Computed values

| crystal | symmetry | method | bulk modulus [GPa] |
|---|---|---|---|
| orthorhombic B2NP | Pmc2_1 | PET-OMat-S (machine-learned potential) | 223 |